{"compound": "monoclinic CaTa₂O₆", "space_group": "No. 12", "method": "vdW-DF-C09", "volume of the unit cell [Å³]": 244.7, "number of atoms in the cell": 18}
{"compound": "La3SnP4", "space_group": "Pm-3m", "method": "PET-OMAD-S (machine-learned potential)", "unit-cell volume (8 atoms) [Å³]": 208.3}